[r²SCAN+rVV10] ZrS (space group P63/mmc): cell volume V = 70.32 Å³, number of formula units Z = 2
[GGA-PBE] ScAlO3 perovskite (space group Pnma): cell volume V = 191.1 Å³, number of formula units Z = 4
[LAK] B2 MgAg (space group Pm-3m): cell volume V (Z = 1) = 38.17 Å³
[GGA-PBE] CsCl-type AuY: cell volume V (2 atoms) = 46.78 Å³
[r²SCAN] Na3SiTe3 (space group C2/m): cell volume V (Z = 4) = 865.8 Å³, volume per atom = 30.92 Å³
[HSE] K₂TiF₅ (space group Immm): cell volume V = 278.0 Å³, number of formula units Z = 2
[optPBE-vdW] FePd2Cu (space group P4/mmm): cell volume V (Z = 1) = 55.85 Å³
[r²SCAN] Fe₂CoB₂ (space group Cmmm): cell volume V = 88.80 Å³, number of formula units Z = 2
[PET-OMat-S (machine-learned potential)] Ti₂Co₃Al (space group Cmmm): cell volume V (12 atoms) = 152.9 Å³, volume per atom = 12.74 Å³
[r²SCAN] PdGe15Te8Se8 (space group P1): cell volume V = 812.8 Å³, number of formula units Z = 1
[r²SCAN] Li₂PdAu (space group Fm3̄m): cell volume V = 217.9 Å³, number of atoms in the cell = 16
[SCAN] HfMnSi (space group Pnma): cell volume V (12 atoms) = 184.3 Å³
[LDA] Sn2Pb3Si3 (space group Pm): cell volume V = 239.4 Å³, number of atoms in the cell = 8, volume per atom = 29.93 Å³
[r²SCAN] La₂AcNpO₈ (space group C2/c): cell volume V (Z = 4) = 730.6 Å³
[PET-MAD-S 1.6 (machine-learned potential)] MgSbF₅ (space group P2₁/c): cell volume V (Z = 4) = 381.8 Å³, volume per atom = 13.64 Å³
[r²SCAN] ZrTaPd₆ (space group P6₃/mmc): cell volume V = 249.4 Å³, number of atoms in the cell = 16, volume per atom = 15.59 Å³